Computed values

When Ba2MgO3 (C2/c) is calculated with G0W0 from r2SCAN, with spin-orbit coupling where it matters, at 300 K, the G0W0 hole density-of-states effective mass is 4.36 m_0.